DFT results

crystal  symmetry  method  result
boron carbide  Cm, monoclinic  DFT-LDA  unit cell volume 210.3 Å³; number of formula units Z 6
ScMgRhPt  F-43m  r2SCAN meta-GGA  unit cell volume 256.0 Å³; number of atoms in the cell 16
PtPdSnSi  Pmc21, orthorhombic  DFT (PBEsol)  unit cell volume (8 atoms) 137.3 Å³
Cs2AgTaTe4  Fddd, orthorhombic  r2SCAN+rVV10  unit cell volume 2573 Å³; number of formula units Z 8
SrMgInAl2  Imm2, orthorhombic  r2SCAN meta-GGA  unit cell volume 248.6 Å³; number of atoms in the cell 10
MgIn2SnN4  Pc  r2SCAN+rVV10  unit cell volume 233.6 Å³; number of atoms in the cell 16
Ni9Ge2As  P4/mmm  r2SCAN meta-GGA  unit cell volume (12 atoms) 132.8 Å³
Mo2CoS4  C2/m, monoclinic  GFN1-xTB (tight binding)  unit cell volume (14 atoms) 224.1 Å³
Y3Ru3Ga8  Immm, orthorhombic  r2SCAN meta-GGA  unit cell volume 503.7 Å³; number of formula units Z 2
Ba2ZrTiO6  Pmm2, orthorhombic  DFT (PBE)  unit cell volume 143.8 Å³; number of formula units Z 1
Ba2O  P4/nmm, tetragonal  DFT-LDA  unit cell volume 223.5 Å³; number of formula units Z 2
Fe2Co2B  P4/nmm, tetragonal  r2SCAN meta-GGA  unit cell volume (Z = 2) 99.00 Å³
VTaSe4  Cmmm, orthorhombic  DFT (PBE)  unit cell volume 274.1 Å³; number of atoms in the cell 12; volume per atom 22.85 Å³
Sr2Ni4MgZn5  Cmmm  BLYP  unit cell volume (24 atoms) 444.4 Å³
lithium zinc nitride  P4/nmm, tetragonal  rev-vdW-DF2  unit cell volume 61.86 Å³; number of formula units Z 2
NdMnB4  Pbam, orthorhombic  DFT (PBE)  unit cell volume 245.5 Å³; number of formula units Z 4